First-principles data

PdAsS in Pnma, No. 62 was studied in r2SCAN, where its width of the hyperbolic range of photon energy equals 0.00 eV, its chroma C* equals 10, its lightness L* equals 62, its redness a* equals 3, its yellowness b* equals -10 and its least plasma energy over polarisations equals 2.48 eV.

Within PBEsol with the coupling to phonons, LiSn2Sb2 in R-3m is found to have a Sommerfeld coefficient γ of 7.90 mJ/(mol K²).

Within PBE against the same structure, SnPtGd in F-43m, No. 216 (compare: structure) is found to have an energy in PBE above the lower structure in its try's report of 89 meV per atom.

Within r2SCAN, Sr2Mn2BiAs3 in Pmmn is found to have a density of 5.96 g/cm³, an energy above competing phases of 19 meV/atom and a cohesive energy of 3.50 eV/atom.

Within a relaxation time of 10 fs in r²SCAN with spin-orbit coupling, ScSeCl in Pmmn, No. 59 (temperature: 600, doping: 21) is found to have a peak power factor with electrons at 600 K for 10 fs of 44.2 μW/(cm K²) and a peak power factor with holes at 600 K for 10 fs of 15.1 μW/(cm K²).

RbInGe in P63/mmc was studied in r²SCAN+rVV10, where its net moment equals 0.00 μB/atom.

Within r2SCAN, AgF in P63/mmc is found to have an energy of formation of -1.14 eV/atom. Experimentally, AgF (NaCl type, Fm-3m) has a formation enthalpy of -48.5 kcal/mol (298 K).

MnHgS2 in P-4m2, No. 115 was studied in r²SCAN+rVV10, where its mean electron mass equals 0.25 m_e.